Simulation summary

With r2SCAN+rVV10, we obtain for FrAgPaSe3 (Cmcm) a sizes of spin moments (with spin-orbit coupling, Pa) of 0.91 μB.
With r2SCAN+rVV10, we obtain for K3Np3HfS8 (R-3m) a sizes of spin moments (with spin-orbit coupling, Np) of 3.46 μB and a net spin moment (with spin-orbit coupling) of 11.60 μB per formula unit.
With r2SCAN+rVV10, we obtain for Cs3Eu2I2Br5 (I4/mmm) a sizes of spin moments (with spin-orbit coupling, Eu) of 6.85 μB and a net spin moment (with spin-orbit coupling) of 13.96 μB per formula unit.
Calculations on K2WBr2Cl4 (I4/m) with r2SCAN+U+rVV10 yield a sizes of spin moments (with spin-orbit coupling, W) of 1.23 μB.